Simulation summary

TlPb<sub>2</sub>AlF<sub>8</sub> (space group P-1)
functional: r²SCAN
m<sub>e</sub>* at 23° from [111]: 0.43 m₀
m<sub>e</sub>* at 6° from [1−11]: 0.85 m₀
m<sub>e</sub>* at 22° from [1−1−1]: 1.9 m₀